Simulation summary

* TlAg2GaS4 [I-4]: r²SCAN shifted to the HSE06 gap refractive index perpendicular to the c axis at 589 nm 3.13, index of refraction along c at a wavelength of 589 nm 3.03